At the DFT (PBEsol) level, Co2TaZr in P2_1/m shows a shear modulus G of 51 GPa and a Young's modulus of 140 GPa.